Simulation summary

GGA-PBEsol predicts that ordered K0.5Na1.5O (#224) has a refractive index difference n_e − n_o of 0.000.